tetragonal NiPd<sub>4</sub>In<sub>5</sub> [P4/mmm, no. 123]; r2SCAN; hull distance 35 meV/atom; cohesive energy (E<sub>coh</sub>) 3.78 eV/atom; N(E<sub>F</sub>) 0.33 per eV per atom; bare Sommerfeld coefficient 7.8 mJ/(mol K²); density 10.35 g cm⁻³
rhombohedral SrNi<sub>2</sub>V<sub>2</sub>O<sub>8</sub> [R-3, no. 148]; r2SCAN+U; vib. entropy (50 K) 21 J/(mol K); vib. entropy (100 K) 72 J/(mol K); vib. entropy (200 K) 178 J/(mol K); vib. entropy (298 K) 265 J/(mol K); vib. entropy (600 K) 456 J/(mol K); vib. entropy (1000 K) 612 J/(mol K)
tetragonal BaSn<sub>2</sub>Ge<sub>2</sub> [I4/mmm, no. 139]; r2SCAN; hull distance 161 meV/atom; cohesive energy (E<sub>coh</sub>) 3.52 eV/atom; N(E<sub>F</sub>) 0.35 per eV per atom; bare Sommerfeld coefficient 4.15 mJ/(mol K²); density 6.04 g cm⁻³; heat of formation with spin-orbit effects included -0.256 eV/atom
V2CuS4 [Imm2]; PBEsol+DMFT; Sommerfeld parameter γ 18.543 mJ/(mol K²)
CuAu2ZnAl [P21/m]; r2SCAN; hull distance 31 meV/atom; cohesive energy (E<sub>coh</sub>) 3.40 eV/atom; N(E<sub>F</sub>) 0.19 per eV per atom; bare Sommerfeld coefficient 2.25 mJ/(mol K²); density 12.04 g cm⁻³; heat of formation with spin-orbit effects included -0.261 eV/atom
G-phase Nb6Fe16Si7 [Fm-3m]; r2SCAN; hull distance 76 meV/atom; cohesive energy (E<sub>coh</sub>) 5.34 eV/atom; N(E<sub>F</sub>) 0.60 per eV per atom; bare Sommerfeld coefficient 40.9 mJ/(mol K²); density 7.43 g cm⁻³
BaIn2Te2S2 [Cccm]; r2SCAN+rVV10; vib. entropy (50 K) 56.0 J/(mol K); vib. entropy (100 K) 127.4 J/(mol K); vib. entropy (200 K) 227.5 J/(mol K); vib. entropy (298 K) 292.6 J/(mol K); vib. entropy (600 K) 411.6 J/(mol K); vib. entropy (1000 K) 500.5 J/(mol K)
NbPdSi [Pnma]; PBEsol+DMFT; Sommerfeld parameter γ 4.449 mJ/(mol K²)
orthorhombic LaY<sub>2</sub>Zn<sub>4</sub>Si<sub>4</sub> [Immm, no. 71]; r2SCAN; hull distance 35 meV/atom; cohesive energy (E<sub>coh</sub>) 3.93 eV/atom; N(E<sub>F</sub>) 0.27 per eV per atom; bare Sommerfeld coefficient 7.0 mJ/(mol K²); density 5.46 g cm⁻³
a-As<sub>27</sub>Se<sub>43</sub>S<sub>30</sub>; r2SCAN+rVV10 (remark: a learned potential made the glass); lattice vibrational entropy at room temperature 4.69 k_B per atom; ZPE 31.0 meV/atom
monoclinic Ag<sub>5</sub>SeO<sub>6</sub> [C2/m, no. 12]; r2SCAN; hull distance 81 meV/atom; cohesive energy (E<sub>coh</sub>) 3.12 eV/atom; N(E<sub>F</sub>) 0.26 per eV per atom; bare Sommerfeld coefficient 7.4 mJ/(mol K²); density 7.61 g cm⁻³
cubic BaSrAuBi [F-43m, no. 216]; r2SCAN+rVV10; molar heat capacity at constant volume at 50 K 72.0 J/(mol K); molar heat capacity at constant volume at 100 K 91.2 J/(mol K); molar heat capacity at constant volume at 200 K 97.6 J/(mol K); molar heat capacity at constant volume at 298 K 98.8 J/(mol K); molar heat capacity at constant volume at 600 K 99.6 J/(mol K); molar heat capacity at constant volume at 1000 K 99.6 J/(mol K)
CdGeAs2 [P-4m2]; PET-OMAD-S (machine-learned potential); lowest zone-center optical phonon frequency (negative if imaginary) 50.98 1/cm; mean linear expansion coefficient α at room temperature 7.537 ppm/°C; heat-capacity-weighted average of the mode Grüneisen parameters at room temperature 0.846; isobaric heat capacity at room temperature 95.20 J/(mol K); entropy at 298.15 K 152.96 J/(mol K); vs experiment: CdGeAs2 (I-42d): heat capacity 96 J/(mol K), standard entropy 164.1 J/(mol K)
Hf8MnPt2 [C2/m]; r2SCAN; hull distance 99 meV/atom; cohesive energy (E<sub>coh</sub>) 6.34 eV/atom; N(E<sub>F</sub>) 0.38 per eV per atom; bare Sommerfeld coefficient 9.9 mJ/(mol K²); density 14.14 g cm⁻³; heat of formation with spin-orbit effects included -0.396 eV/atom
La5Fe2 [C2/c]; r2SCAN; hull distance 183 meV/atom; cohesive energy (E<sub>coh</sub>) 3.96 eV/atom; N(E<sub>F</sub>) 1.12 per eV per atom; bare Sommerfeld coefficient 18.41 mJ/(mol K²); density 6.46 g cm⁻³
orthorhombic LaAsS [Pnma, no. 62]; r2SCAN; vib. entropy (50 K) 9.9 J/(mol K); vib. entropy (100 K) 34.5 J/(mol K); vib. entropy (200 K) 75.3 J/(mol K); vib. entropy (298 K) 102.6 J/(mol K); vib. entropy (600 K) 153.6 J/(mol K); vib. entropy (1000 K) 191.4 J/(mol K)
triclinic NbS<sub>2</sub>F<sub>2</sub> [P-1, no. 2]; r2SCAN+rVV10; molar heat capacity at constant volume at 50 K 15.0 J/(mol K); molar heat capacity at constant volume at 100 K 43.5 J/(mol K); molar heat capacity at constant volume at 200 K 85.5 J/(mol K); molar heat capacity at constant volume at 298 K 103.5 J/(mol K); molar heat capacity at constant volume at 600 K 118.5 J/(mol K); molar heat capacity at constant volume at 1000 K 122.5 J/(mol K)
orthorhombic Nb<sub>14</sub>S<sub>5</sub> [Pnma, no. 62]; r2SCAN; molar heat capacity at constant volume at 50 K 82 J/(mol K); molar heat capacity at constant volume at 100 K 245 J/(mol K); molar heat capacity at constant volume at 200 K 386 J/(mol K); molar heat capacity at constant volume at 298 K 429 J/(mol K); molar heat capacity at constant volume at 600 K 462 J/(mol K); molar heat capacity at constant volume at 1000 K 469 J/(mol K)
tetragonal Ti<sub>3</sub>Mn<sub>2</sub>Al [P4/mmm, no. 123]; r2SCAN; hull distance 38 meV/atom; cohesive energy (E<sub>coh</sub>) 4.27 eV/atom; N(E<sub>F</sub>) 0.43 per eV per atom; bare Sommerfeld coefficient 6.06 mJ/(mol K²); density 5.51 g cm⁻³
orthorhombic Sr<sub>2</sub>AlGe<sub>3</sub> [Pnma, no. 62]; r2SCAN; hull distance 6 meV/atom; cohesive energy (E<sub>coh</sub>) 3.72 eV/atom; N(E<sub>F</sub>) 0.21 per eV per atom; bare Sommerfeld coefficient 3.00 mJ/(mol K²); density 4.53 g cm⁻³
AgNiO<sub>2</sub>, (001) surface slab, slab thickness of about 7 Å, surface indexed in the ordered cell; PBEsol+DMFT; Sommerfeld parameter γ 22.508 mJ/(mol K²)
orthorhombic AgAu<sub>3</sub>Sn<sub>2</sub> [Cmcm, no. 63]; r2SCAN; hull distance 51 meV/atom; cohesive energy (E<sub>coh</sub>) 3.34 eV/atom; N(E<sub>F</sub>) 0.34 per eV per atom; bare Sommerfeld coefficient 4.80 mJ/(mol K²); density 11.77 g cm⁻³; heat of formation with spin-orbit effects included -0.069 eV/atom
LaCoIrGe2 [I-4m2]; PBEsol+DMFT; Sommerfeld parameter γ 9.505 mJ/(mol K²)
tetragonal ScZrNiZn [P4mm, no. 99]; PBEsol+DMFT; Sommerfeld parameter γ 6.232 mJ/(mol K²)